* Y2Rh3PtGe4 (P-4m2, tetragonal): DFT (r2SCAN) elastic modulus c11 208 GPa, elastic modulus c12 110 GPa, elastic modulus c13 132 GPa, elastic modulus c33 224 GPa, elastic modulus c44 56.2 GPa, elastic modulus c66 48.3 GPa
* BaZnS2 (Pnma, orthorhombic): r²SCAN+rVV10 elastic modulus c44 49.4 GPa, elastic modulus c55 15.9 GPa, elastic modulus c66 27.7 GPa
* BP (R-3m, rhombohedral): DFT (r2SCAN) elastic modulus c11 416 GPa, elastic modulus c12 59.5 GPa, elastic modulus c13 33.5 GPa, elastic modulus c33 422 GPa, elastic modulus c44 152 GPa, elastic modulus c14 -20.0 GPa
* NaV(HPO4)2 (C2/c): r²SCAN+U elastic modulus c46 9.7 GPa
* Sr6Mn3FeO14 (Amm2, orthorhombic): r²SCAN+U elastic modulus c11 283 GPa, elastic modulus c12 72.0 GPa, elastic modulus c13 84.9 GPa, elastic modulus c22 283 GPa, elastic modulus c23 84.9 GPa, elastic modulus c33 259 GPa
* C2H18F6N8O2Si (P-1, triclinic): r²SCAN+rVV10 elastic modulus c11 47.2 GPa, elastic modulus c12 12.9 GPa, elastic modulus c13 24.2 GPa, elastic modulus c22 26.4 GPa, elastic modulus c23 17.9 GPa, elastic modulus c33 40.0 GPa
* LiHgPaCl6 (P-31c): r²SCAN+rVV10 elastic modulus c11 20.0 GPa, elastic modulus c12 8.0 GPa, elastic modulus c13 3.6 GPa, elastic modulus c33 6.9 GPa, elastic modulus c44 2.2 GPa, elastic modulus c15 1.2 GPa
* C30H34O2 (P-1): r²SCAN+rVV10 elastic modulus c11 28.3 GPa, elastic modulus c12 3.7 GPa, elastic modulus c13 6.6 GPa, elastic modulus c22 24.6 GPa, elastic modulus c23 8.3 GPa, elastic modulus c33 21.4 GPa